Computed values

Task: estimate the r²SCAN result for Cs2TiTa6O18 (P-3m1, #164).
Answer: n(Cs 5p) per atom summed over filled states 6.0, barycentre of the filled part of the Cs 5p band referenced to the valence band edge E_v -6.15 eV, n(Ti 3d) per atom summed over filled states 1.9, barycentre of the filled part of the Ti 3d band referenced to the valence band edge E_v -3.07 eV, n(Ta 5d) per atom summed over filled states 2.3 and barycentre of the filled part of the Ta 5d band referenced to the valence band edge E_v -3.49 eV

Q: What does r2SCAN+rVV10 give for PbI2 (P63mc, #186)?
A: The n(Pb 6s) per atom summed over filled states is 2.0, the barycentre of the filled part of the Pb 6s band referenced to the valence band edge E_v is -6.91 eV, the n(Pb 6p) per atom summed over filled states is 1.6, the n(I 5p) per atom summed over filled states is 5.3 and the barycentre of the filled part of the I 5p band referenced to the valence band edge E_v is -1.56 eV.

Task: estimate the r²SCAN result for Ba3Sn13 (Amm2, #38).
Answer: n(Ba 5p) per atom summed over filled states 6.0, occupied Ba 5p band center relative to the Fermi level -14.07 eV, n(Sn 5s) per atom summed over filled states 1.7, occupied Sn 5s band center relative to the Fermi level -6.73 eV, n(Sn 5p) per atom summed over filled states 2.6 and occupied Sn 5p band center relative to the Fermi level -2.76 eV

Q: What does r²SCAN give for ZrPd4As2 (P42/mnm, #136)?
A: The n(Zr 4d) per atom summed over filled states is 2.9, the occupied Zr 4d band center relative to the Fermi level is -2.29 eV, the n(Pd 4d) per atom summed over filled states is 9.2, the occupied Pd 4d band center relative to the Fermi level is -3.34 eV, the n(As 4s) per atom summed over filled states is 1.6 and the occupied As 4s band center relative to the Fermi level is -12.30 eV.

Q: What does r2SCAN+rVV10 give for CuNiMnTe3 (P21/m)?
A: The n(Cu 3d) per atom summed over filled states is 9.7, the occupied Cu 3d band center relative to the Fermi level is -3.24 eV, the n(Ni 3d) per atom summed over filled states is 8.8, the occupied Ni 3d band center relative to the Fermi level is -2.08 eV, the n(Mn 3d) per atom summed over filled states is 5.6 and the occupied Mn 3d band center relative to the Fermi level is -3.16 eV.

Q: What does r²SCAN give for LaGdCu2O4 (P-3m1, #164)?
A: The n(La 5d) per atom summed over filled states is 1.2, the barycentre of the filled part of the La 5d band referenced to the valence band edge E_v is -3.29 eV, the n(La 4f) per atom summed over filled states is 0.2, the barycentre of the filled part of the La 4f band referenced to the valence band edge E_v is -2.23 eV, the n(Gd 5d) per atom summed over filled states is 1.2 and the barycentre of the filled part of the Gd 5d band referenced to the valence band edge E_v is -3.42 eV.

Q: What does r²SCAN give for Pd14PtZn (Amm2)?
A: The n(Pd 4d) per atom summed over filled states is 9.3, the occupied Pd 4d band center relative to the Fermi level is -2.59 eV, the n(Pt 5d) per atom summed over filled states is 9.0, the occupied Pt 5d band center relative to the Fermi level is -3.02 eV, the n(Zn 3d) per atom summed over filled states is 10 and the occupied Zn 3d band center relative to the Fermi level is -6.97 eV.

Task: estimate the r2SCAN+rVV10 result for NaInTeSe (Cc, #9).
Answer: n(In 5s) per atom summed over filled states 1.0, barycentre of the filled part of the In 5s band referenced to the valence band edge E_v -5.65 eV, n(In 5p) per atom summed over filled states 1.7, n(Te 5s) per atom summed over filled states 1.7, barycentre of the filled part of the Te 5s band referenced to the valence band edge E_v -10.18 eV and n(Te 5p) per atom summed over filled states 4.6

Task: estimate the r²SCAN result for Sc12Co6Sb (Im-3).
Answer: n(Sb 5p) per atom summed over filled states 4.1 and occupied Sb 5p band center relative to the Fermi level -3.45 eV

Q: What does r²SCAN give for YZn3P3 (P63/mmc, #194)?
A: The n(Y 4d) per atom summed over filled states is 2.0, the n(Zn 3d) per atom summed over filled states is 10, the barycentre of the filled part of the Zn 3d band referenced to the valence band edge E_v is -7.52 eV, the n(P 3p) per atom summed over filled states is 4.5 and the barycentre of the filled part of the P 3p band referenced to the valence band edge E_v is -3.17 eV.

Q: What does r²SCAN give for TiTa5C4 (C2/m, #12)?
A: The n(Ti 3d) per atom summed over filled states is 2.8, the occupied Ti 3d band center relative to the Fermi level is -3.68 eV, the n(Ta 5d) per atom summed over filled states is 3.8, the occupied Ta 5d band center relative to the Fermi level is -3.24 eV, the n(C 2p) per atom summed over filled states is 3.3 and the occupied C 2p band center relative to the Fermi level is -4.53 eV.

Q: What does r²SCAN give for Ca2La2PdPt2 (C2/m, #12)?
A: The n(Pt 5d) per atom summed over filled states is 9.2 and the occupied Pt 5d band center relative to the Fermi level is -3.19 eV.

Q: What does r²SCAN give for NaNbAs2O7 (P1, #1)?
A: The n(O 2p) per atom summed over filled states is 4.9 and the barycentre of the filled part of the O 2p band referenced to the valence band edge E_v is -2.65 eV.

Q: What does r2SCAN+rVV10 give for C11H15N5OS2 (P-1)?
A: The n(N 2p) per atom summed over filled states is 3.4, the barycentre of the filled part of the N 2p band referenced to the valence band edge E_v is -3.93 eV, the n(S 3p) per atom summed over filled states is 3.8 and the barycentre of the filled part of the S 3p band referenced to the valence band edge E_v is -3.17 eV.

Task: estimate the r²SCAN result for La3Cu7Si4 (C2/m, #12).
Answer: n(Si 3p) per atom summed over filled states 3.3 and occupied Si 3p band center relative to the Fermi level -2.79 eV

Task: estimate the r²SCAN result for Ba4Bi3MgO12 (Im-3m).
Answer: n(Ba 5p) per atom summed over filled states 5.9, occupied Ba 5p band center relative to the Fermi level -12.32 eV, n(Bi 6s) per atom summed over filled states 1.1, occupied Bi 6s band center relative to the Fermi level -9.93 eV, n(Bi 6p) per atom summed over filled states 1.1 and occupied Bi 6p band center relative to the Fermi level -5.51 eV

Q: What does r²SCAN give for TiAu9 (C2/m, #12)?
A: The n(Ti 3d) per atom summed over filled states is 2.9, the occupied Ti 3d band center relative to the Fermi level is -2.26 eV, the n(Au 5d) per atom summed over filled states is 9.7 and the occupied Au 5d band center relative to the Fermi level is -4.53 eV.

Task: estimate the r²SCAN result for Nd2W2O7(TeO3)2 (P-1).
Answer: n(Nd 5d) per atom summed over filled states 1.1, barycentre of the filled part of the Nd 5d band referenced to the valence band edge E_v -3.10 eV, n(W 5d) per atom summed over filled states 3.1, barycentre of the filled part of the W 5d band referenced to the valence band edge E_v -4.17 eV, n(Te 5s) per atom summed over filled states 1.4 and barycentre of the filled part of the Te 5s band referenced to the valence band edge E_v -7.83 eV

Task: estimate the r2SCAN+rVV10 result for Sr3Sn2Bi4 (C2/c, #15).
Answer: n(Sn 5s) per atom summed over filled states 1.7, occupied Sn 5s band center relative to the Fermi level -6.75 eV, n(Sn 5p) per atom summed over filled states 2.7, occupied Sn 5p band center relative to the Fermi level -2.33 eV, n(Bi 6s) per atom summed over filled states 1.8 and occupied Bi 6s band center relative to the Fermi level -10.76 eV

Task: estimate the r²SCAN result for Sr8Ga2Sn (C2/m, #12).
Answer: n(Sn 5p) per atom summed over filled states 4.3 and occupied Sn 5p band center relative to the Fermi level -1.57 eV

Q: What does r2SCAN+rVV10 give for C14H8O2 (P21/c)?
A: The n(C 2p) per atom summed over filled states is 2.5, the barycentre of the filled part of the C 2p band referenced to the valence band edge E_v is -5.96 eV, the n(H 1s) per atom summed over filled states is 0.6, the barycentre of the filled part of the H 1s band referenced to the valence band edge E_v is -7.18 eV, the n(O 2p) per atom summed over filled states is 3.9 and the barycentre of the filled part of the O 2p band referenced to the valence band edge E_v is -6.48 eV.

Q: What does r²SCAN give for Mg8Rh (I4/mmm, #139)?
A: The n(Rh 4d) per atom summed over filled states is 9.0 and the occupied Rh 4d band center relative to the Fermi level is -2.13 eV.

Task: estimate the r²SCAN result for ScRhSn (P63/mmc, #194).
Answer: n(Sc 3d) per atom summed over filled states 1.8, occupied Sc 3d band center relative to the Fermi level -2.18 eV, n(Rh 4d) per atom summed over filled states 8.5, occupied Rh 4d band center relative to the Fermi level -2.48 eV, n(Sn 5s) per atom summed over filled states 1.4 and occupied Sn 5s band center relative to the Fermi level -8.18 eV

Task: estimate the r²SCAN result for Ti2RuRh (Fm-3m, #225).
Answer: n(Ti 3d) per atom summed over filled states 2.7, occupied Ti 3d band center relative to the Fermi level -3.03 eV, n(Ru 4d) per atom summed over filled states 7.4, occupied Ru 4d band center relative to the Fermi level -3.29 eV, n(Rh 4d) per atom summed over filled states 8.3 and occupied Rh 4d band center relative to the Fermi level -3.86 eV

Task: estimate the r²SCAN result for Na2CaThF8 (I-4m2, #119).
Answer: n(Th 6d) per atom summed over filled states 1.1, barycentre of the filled part of the Th 6d band referenced to the valence band edge E_v -2.29 eV, n(Th 5f) per atom summed over filled states 0.6, barycentre of the filled part of the Th 5f band referenced to the valence band edge E_v -1.28 eV, n(F 2p) per atom summed over filled states 5.6 and barycentre of the filled part of the F 2p band referenced to the valence band edge E_v -1.23 eV

Task: estimate the r²SCAN result for Y2BiNpO8 (Cmmm, #65).
Answer: n(Np 6d) per atom summed over filled states 1.6, barycentre of the filled part of the Np 6d band referenced to the valence band edge E_v -3.83 eV, n(Np 5f) per atom summed over filled states 3.6, barycentre of the filled part of the Np 5f band referenced to the valence band edge E_v -1.82 eV, n(O 2p) per atom summed over filled states 4.8 and barycentre of the filled part of the O 2p band referenced to the valence band edge E_v -2.59 eV

Task: estimate the r2SCAN+rVV10 result for FeNbTe2 (P21/c).
Answer: n(Fe 3d) per atom summed over filled states 6.8, occupied Fe 3d band center relative to the Fermi level -2.73 eV, n(Nb 4d) per atom summed over filled states 4.4, occupied Nb 4d band center relative to the Fermi level -2.54 eV, n(Te 5s) per atom summed over filled states 1.8 and occupied Te 5s band center relative to the Fermi level -11.78 eV

Q: What does r2SCAN+U give for YbU(BO3)2 (R-3)?
A: The n(Yb 5d) per atom summed over filled states is 0.9, the occupied Yb 5d band center relative to the Fermi level is -6.29 eV, the n(Yb 4f) per atom summed over filled states is 13.5, the occupied Yb 4f band center relative to the Fermi level is -1.10 eV, the n(U 6d) per atom summed over filled states is 1.2 and the occupied U 6d band center relative to the Fermi level is -6.58 eV.

Q: What does r²SCAN give for SrLa2C (P-3m1, #164)?
A: The n(La 5d) per atom summed over filled states is 2.1, the n(La 4f) per atom summed over filled states is 0.1, the occupied La 4f band center relative to the Fermi level is -1.60 eV, the n(C 2p) per atom summed over filled states is 3.1 and the occupied C 2p band center relative to the Fermi level is -1.83 eV.

Q: What does r²SCAN give for Fe2Co3 (C2/m, #12)?
A: The n(Fe 3d) per atom summed over filled states is 6.7, the occupied Fe 3d band center relative to the Fermi level is -3.03 eV, the n(Co 3d) per atom summed over filled states is 7.7 and the occupied Co 3d band center relative to the Fermi level is -3.12 eV.

Task: estimate the r2SCAN+U result for Ca2ScWO6 (C2/m).
Answer: n(Sc 3d) per atom summed over filled states 1.2, barycentre of the filled part of the Sc 3d band referenced to the valence band edge E_v -4.75 eV, n(W 5d) per atom summed over filled states 3.3, barycentre of the filled part of the W 5d band referenced to the valence band edge E_v -5.41 eV, n(O 2p) per atom summed over filled states 5.1 and barycentre of the filled part of the O 2p band referenced to the valence band edge E_v -4.24 eV

Task: estimate the r²SCAN result for Nb3Co4B7 (Cmcm).
Answer: n(Nb 4d) per atom summed over filled states 4.1, occupied Nb 4d band center relative to the Fermi level -3.75 eV, n(Co 3d) per atom summed over filled states 7.8, occupied Co 3d band center relative to the Fermi level -2.40 eV, n(B 2p) per atom summed over filled states 2.6 and occupied B 2p band center relative to the Fermi level -5.08 eV